Simulation summary

## Cu2GeSe2Te in No. 44
PET-MAD-S 1.6 (machine-learned potential) results
volume of the conventional unit cell: 278.7 Å³
number of formula units Z: 2

## Ag5Bi2Br12 in No. 2
r2SCAN+rVV10 results
volume of the conventional unit cell: 550.4 Å³
number of formula units Z: 1

## ZrSnAs2I2 in No. 10
PBE+D3(BJ) results
volume of the conventional unit cell: 177.4 Å³
number of atoms in the cell: 6

## Au5AgZn4 in No. 123
DFT-r2SCAN results
volume of the conventional unit cell (Z = 1): 159.8 Å³
volume per atom: 15.98 Å³

## Pb2HfZrO6 in No. 87
SevenNet-0 (machine-learned potential) results
volume of the conventional unit cell: 287.9 Å³
number of atoms in the cell: 20

## B2AsN in P-4m2
PET-OMAD-S (machine-learned potential) results
volume of the conventional unit cell: 38.00 Å³
number of atoms in the cell: 4
volume per atom: 9.500 Å³

## GeSb3 in No. 166
DFT (LDA) results
volume of the conventional unit cell (hexagonal axes, 24 atoms): 652.3 Å³

## Ir3Ga2Al in No. 123
DFT-PBEsol results
volume of the conventional unit cell (6 atoms): 81.81 Å³